According to HISS, P(S) (next to 1 Hf and 2 Sn) in a sheet of hafnium tin sulfide HfSnS4 (12.5% P substitution) has a calculated maximum gap around the Fermi energy of 1.657 eV, a calculated energy gap between occupied and unoccupied states of 1.657 eV, a net spin magnetic moment per cell of 1 Bohr magnetons and a largest single-site spin moment (m_max) of 0.535 Bohr magnetons.